Simulation summary

When monoclinic InFeF4 (No. 15) is calculated with PBE+U, the magnetic moment per formula unit is 0.00 μB.
When tetragonal LaAcCr2O6 (No. 136) is calculated with r²SCAN+rVV10, the net magnetic moment is 0.00 μB/formula unit.
We ran DFT-PBEsol on orthorhombic MnFe2Co2 (No. 69) (remark: another spin order may be lower) and found that its net moment is 8.55 μB/formula unit.
When monoclinic CrCoSn2 (No. 10) is calculated with DFT-r2SCAN (remark: another spin order may be lower), the magnetic moment is 3.58 μB per formula unit.
When cubic Gd3Ni6Pb2 (No. 229) is calculated with PBE+U (remark: another spin order may be lower), the net magnetic moment per formula unit is 22.09 μB.
We ran DFT-HSE06 on rhombohedral InGa3VSb5 (No. 160) (remark: another spin order may be lower) and found that its net magnetic moment per formula unit is 2.06 μB.
When tetragonal Cu2GaBO4 (No. 82) is calculated with HSEsol, the total spin moment is 0.00 μB/formula unit.
We ran r²SCAN+rVV10 on alpha-TeI (No. 2) and found that its net magnetic moment per formula unit is 0.00 μB.
When monoclinic LaIn3N4 (No. 8) is calculated with DFT-r2SCAN, the magnetic moment per formula unit is 0.00 μB.
When monoclinic TaNb2O8 (No. 12) is calculated with DFT-r2SCAN, the net magnetic moment per formula unit is 0.00 μB.
We ran DFT-r2SCAN on monoclinic Au4MoO4 (No. 14) (remark: the magnetic order is undecided) and found that its total magnetic moment is 0.10 μB per formula unit.
We ran DFT-PBEsol on CoPd (P4/mmm) and found that its total spin moment per formula unit is 2.25 μB.
We ran DFT-PBEsol on rhombohedral MgLa2MoO6 (No. 148) (remark: another spin order may be lower) and found that its magnetic moment is 2.0 μB/formula unit.
When Mn6InO8 (R-3m) is calculated with PBE+U (remark: another spin order may be lower), the magnetic moment per formula unit is 27.0 μB.
We ran DFT-r2SCAN on trigonal Y3Rh9GeB2 (No. 164) and found that its net magnetic moment is 1.42 μB/formula unit.
We ran DFT-r2SCAN on tetragonal LuFe2Si2 (No. 139) and found that its magnetic moment is 5.0 μB/formula unit.
We ran r²SCAN+rVV10 on YCu5S4 (P21/c) and found that its total spin moment is 0.00 μB/formula unit.
We ran DFT-HSE06 on tetragonal EuCuGe3 (No. 107) (remark: another spin order may be lower) and found that its net moment is 6.96 μB/formula unit.
We ran DFT-PBE on orthorhombic PaRuGa2 (No. 63) and found that its net magnetic moment per formula unit is 0.00 μB.
We ran HISS on trigonal CoPt2O6 (No. 162) (remark: other calculations of this phase find no net moment) and found that its magnetic moment per formula unit is 5.00 μB.
When tetragonal MgTiNi2Bi2 (No. 115) is calculated with DFT-r2SCAN, the total magnetic moment is 0.00 μB/formula unit.
We ran r²SCAN+rVV10 on In2GeSe5 (C2221) and found that its magnetic moment per formula unit is 0.00 μB.
We ran rev-vdW-DF2 on trigonal Cr2N (No. 162) and found that its magnetic moment is 0.00 μB per formula unit.
When monoclinic SrAu2ThO4 (No. 10) is calculated with DFT-HSE06, the net moment is 0.00 μB per formula unit.